DFT results

## Fr2Rh3Se4 (Fmmm)
r2SCAN+rVV10 results
formation energy relative to the convex hull: 0.0 meV per atom
volumetric mass density: 6.99 g/cm^3
formation enthalpy with spin-orbit coupling: -0.726 eV per atom

## ZnV2O2F8 (P-1)
r2SCAN+rVV10 results
elastic constant C24: -2.7 GPa
elastic constant C25: 2.6 GPa
elastic constant C26: -10.9 GPa
elastic constant C34: -1.7 GPa
elastic constant C35: -1.5 GPa
elastic constant C36: -1.5 GPa

## Zr4ZnGa3 (Pmm2)
DFT (r2SCAN) results
principal EFG component Vzz at the Zn site: 2.39 ×10²¹ V/m²
ηQ(Zn): 0.36
magnitude of the Zn quadrupole coupling constant: 7.05 MHz
frequency of the uppermost Zn NQR line: 2.06 MHz

## Ru2Al3 (I4/mmm), -3% biaxial strain in the (110) plane
DFT (r2SCAN) results
lowest q = 0 optical phonon frequency ν_opt (minus sign if imaginary): 142.6 cm^-1

## Ba3FeSbO7 (I4mm)
r2SCAN+U results
K0: 102 GPa

## Ba2Hg(BO3)2 (C2/c)
DFT (r2SCAN) results
total magnetic moment per atom: 0.00 μB/atom

## glassy Si43N27C21H9 (ρ = 2.811 g/cm³)
r2SCAN+rVV10 results
remark: a learned potential made the glass; this method failed its lab check; its conductivities tend to be low
AF thermal conductivity at 300 K: 1.35 W/mK
thermal diffusivity α at 300 K: 0.649 mm²/s

## C8H12MnN10O2 (Cc)
r2SCAN+rVV10 results
TN: 5.5 K
mean-field estimate of the ordering temperature: 8.8 K
paramagnetic Curie temperature θp: -8.8 K
total magnon bandwidth W_mag: 0.91 meV
spin-wave velocity along the fastest direction: 0.62 km s⁻¹
lowest magnon propagation speed: 0.31 km s⁻¹

## Pb3Hf2O7 (I4/mmm)
DFT-LDA results
remark: doubtful: it includes the strain energy of another functional's geometry
formation energy from the elements: -2.54 eV per atom

## ScRuNiZn (Pmmm)
DFT (PBEsol) results
density of states N(E) averaged over approximately EF ± 0.2 eV: 0.500 states/eV per atom
mean Fermi velocity ⟨vF⟩: 4.110 10⁵ m/s
Hill shear modulus: 69.17 GPa
E_Hill: 181.4 GPa
directionally averaged bare plasma frequency: 4.440 eV
(ρλ)_avg over directions: 12.31 10⁻¹⁶ Ω m²

## Y2CS (C2/m)
hybrid DFT (HSE06) results
remark: the magnetic order is undecided
total magnetic moment per atom: 0.00 μB/atom

## Pd6Ag5Ga (Immm)
DFT (r2SCAN) results
K0: 138 GPa

## La9Cu4Pd5O18 (P4/mmm)
DFT (r2SCAN) results
shear modulus of elasticity: 51 GPa
Young's modulus: 136 GPa

## amorphous Ge20Te50Se25S5
r2SCAN+rVV10 results
remark: a learned potential made the glass; its conductivities tend to be high
κ_min (Cahill-Pohl, 300 K): 0.25 W/mK
Cahill-Pohl lower limit to the thermal conductivity at high T: 0.25 W/mK
longitudinal sound velocity vl: 2.22 km s⁻¹
transverse sound velocity vt: 1.22 km s⁻¹

## ordered GeAs0.5P0.5 (Aem2), 2/2 superlattice
DFT (PBEsol) results
atomic volume: 18.7 A^3/atom

## MnRhZnGa (F-43m)
DFT (r2SCAN) results
Ga 4s PDOS per atom integrated over occupied states: 1.3
band center ε_4s − EF of occupied Ga states: -7.68 eV
Ga 4p PDOS per atom integrated over occupied states: 2.8
band center ε_4p − EF of occupied Ga states: -3.91 eV

## Cs2BO2(OH) (Pnma)
DFT (r2SCAN) results
Cs 5p PDOS per atom integrated over occupied states: 5.9
barycentre of the filled part of the Cs 5p band referenced to the valence band edge Ev: -7.61 eV
H 1s PDOS per atom integrated over occupied states: 0.4
barycentre of the filled part of the H 1s band referenced to the valence band edge Ev: -7.08 eV
B 2p PDOS per atom integrated over occupied states: 1.1
barycentre of the filled part of the B 2p band referenced to the valence band edge Ev: -4.02 eV

## GaP(100) (F-43m) covered by ZnO(11-20) (P63mc)
r2SCAN+rVV10 with dielectric-dependent hybrid r2SCAN band edges results
remark: this method missed its lab check
valence-band offset (ZnO minus GaP): -1.96 eV
conduction-band offset (ZnO minus GaP): -0.91 eV

## CaLaAgSe3 (Cmcm), point defect Se_Ag^{0}, 36-atom supercell
DFT (r2SCAN) results
average nearest-neighbor outward relaxation at the defect site: 0.209 Å
largest displacement of a host atom: 0.535 Å

## FeVSe2 (P21/c)
r2SCAN+rVV10 results
formation energy relative to the convex hull: 81 meV per atom
E_coh per atom: 4.48 eV per atom
volumetric mass density: 5.54 g/cm^3

## LiEuGe2 (Pnma)
DFT (r2SCAN) results
absorptive part ε2 of the interband dielectric function averaged from 800 to 2500 nm: 16

## Cd2ZnTe3 (Cc), at 300 K
r2SCAN+rVV10 results
phonon frequency at which cumulative κ_lat reaches 50% of the total: 23 cm^-1
phonon frequency at which cumulative κ_lat reaches 90% of the total: 63 cm^-1

## Na2Zn2O3 (P21/c)
DFT (r2SCAN) results
calculated energy band gap: 1.57 eV

## orthorhombic SnSe (Pnma), point defect Sn_i, optimal growth conditions for forming the defect
r2SCAN+rVV10 with HSE06 band edges results
remark: further charges may be stable
defect formation energy E^f for a mid-gap Fermi level: 2.32 eV